At the MACE-MPA-0 (machine-learned potential) level, Hg₃Ir₂Sc₃ in No. 189 (lattice fixed to that of Sc₃Ir₂Ag₃) shows an elastic constant C44 of 39.03 GPa, a Poisson's ratio (Voigt–Reuss–Hill average) of 0.334, a longitudinal sound speed in the polycrystalline material of 3.728 km/s, a S-wave velocity of the polycrystalline material of 1.860 km/s and a ΘD (elastic) of 234.2 K.
According to PET-OMAD-S (machine-learned potential), As₂Ga₅N₂Sb in No. 160 has an elastic constant C44 of 30.73 GPa, a Poisson's ratio (Voigt–Reuss–Hill average) of 0.330, a longitudinal sound speed in the polycrystalline material of 4.516 km/s, a S-wave velocity of the polycrystalline material of 2.276 km/s and a ΘD (elastic) of 285.6 K.
At the PET-OMAD-S (machine-learned potential) level, V3WTi2C6 in P-3m1 shows an elastic constant C44 of 189.2 GPa, a Poisson's ratio (Voigt–Reuss–Hill average) of 0.251, a longitudinal sound speed in the polycrystalline material of 8.052 km/s, a S-wave velocity of the polycrystalline material of 4.640 km/s and a ΘD (elastic) of 728.0 K.
According to PBEsol, Ba₃In₂Zn in No. 123 has an elastic constant C44 of 23.18 GPa, a Drude ħω_p (rms average over x, y and z) of 3.990 eV, a basal-plane Drude plasma energy ħω_p of 4.095 eV, an intraband plasma frequency ωp (E ∥ c) of 3.773 eV, a direction-averaged resistivity scaling figure of merit (ρ0λ) of 17.18 10⁻¹⁶ Ω m² and a ρλ figure of merit for basal-plane transport of 15.79 10⁻¹⁶ Ω m².